First-principles data

DFT (r2SCAN) gives tetragonal calcium gold fluoride CaAuF₄ (I4/mcm, No. 140) a Neel temperature of 18 K, a mean field temperature of 27 K, a Curie Weiss temperature of -28 K, a magnon bandwidth of 14 meV, a fastest magnon speed of 12 km/s and a slowest magnon speed of 5.9 km/s.
r2SCAN+U gives orthorhombic bismuth molybdenum oxide BiMoO₄ (Pnc2, No. 30) a Neel temperature of 21 K, a mean field temperature of 30 K and a Curie Weiss temperature of 5.6 K.
r2SCAN+U predicts that monoclinic magnesium manganese oxide Mg₂Mn₃O₈ (C2/m, No. 12) has a Neel temperature of 28 K, a mean field temperature of 77 K, a Curie Weiss temperature of 51 K, a magnon bandwidth of 21 meV and a fastest magnon speed of 1.3 km/s.
r2SCAN+U gives tetragonal barium gallium molybdenum oxide Ba₂GaMoO₆ (I4/mmm, No. 139) a Neel temperature of 20 K, a mean field temperature of 48 K, a Curie Weiss temperature of -48 K, a magnon bandwidth of 25 meV and a fastest magnon speed of 15 km/s.